Formula & Method & Binding energy between the layers [meV Å⁻²] & Separation between the two sheets [Å] & Interfacial dipole [eV] \\
\hline
bilayer with SnSe2 on top of MgAl2S4 & r²SCAN+rVV10 & 12.2 & 3.57 & 0.0613 \\
Sb2Te2Se on PtSe2 & r²SCAN+rVV10 & 15.46 & 3.457 & -0.124 \\
bilayer with MoTeS on top of ZrSSe & r²SCAN+rVV10 & 15.69 & 3.347 & -0.006 \\
bilayer with HgI2 on top of In2Se3-tet & r²SCAN+rVV10 & 9.15 & 3.612 & 0.018 \\